First-principles data

Sr2BN2F (Pnma) was studied in r²SCAN, where its root-mean-square displacement of Sr along one axis at 298 K equals 0.095 Å, its root-mean-square displacement of B along one axis at 298 K equals 0.092 Å, its root-mean-square displacement of N along one axis at 298 K equals 0.111 Å and its root-mean-square displacement of F along one axis at 298 K equals 0.108 Å.
beta-BeO was studied in r²SCAN, where its root-mean-square displacement of Be along one axis at 298 K equals 0.065 Å and its root-mean-square displacement of O along one axis at 298 K equals 0.058 Å.
the copper tin iridium sulfide CuSnIrS<sub>4</sub> (Imma) was studied in r²SCAN, where its root-mean-square displacement of Cu along one axis at 298 K equals 0.111 Å, its root-mean-square displacement of Sn along one axis at 298 K equals 0.077 Å, its root-mean-square displacement of Ir along one axis at 298 K equals 0.060 Å and its root-mean-square displacement of S along one axis at 298 K equals 0.073 Å.
Cu2HfTeSeS (C2/m) was studied in r²SCAN, where its root-mean-square displacement of Cu along one axis at 298 K equals 0.117 Å, its root-mean-square displacement of Hf along one axis at 298 K equals 0.089 Å, its root-mean-square displacement of Te along one axis at 298 K equals 0.088 Å, its root-mean-square displacement of Se along one axis at 298 K equals 0.101 Å and its root-mean-square displacement of S along one axis at 298 K equals 0.097 Å.
ZnRh2O4 (Fd-3m) was studied in r²SCAN, where its root-mean-square displacement of Zn along one axis at 298 K equals 0.073 Å, its root-mean-square displacement of Rh along one axis at 298 K equals 0.053 Å and its root-mean-square displacement of O along one axis at 298 K equals 0.068 Å.
Within r²SCAN+U, Fe9O10 (P-1) is found to have a root-mean-square displacement of Fe along one axis at 298 K of 0.074 Å and a root-mean-square displacement of O along one axis at 298 K of 0.077 Å.
Within r²SCAN+rVV10, AuSbTe (C2/c) is found to have a root-mean-square displacement of Au along one axis at 298 K of 0.110 Å, a root-mean-square displacement of Sb along one axis at 298 K of 0.106 Å and a root-mean-square displacement of Te along one axis at 298 K of 0.102 Å.
the cesium tungsten chloride CsW<sub>3</sub>Cl<sub>9</sub> (P-3) was studied in r²SCAN+U+rVV10, where its root-mean-square displacement of Cs along one axis at 298 K equals 0.156 Å, its root-mean-square displacement of W along one axis at 298 K equals 0.109 Å and its root-mean-square displacement of Cl along one axis at 298 K equals 0.135 Å.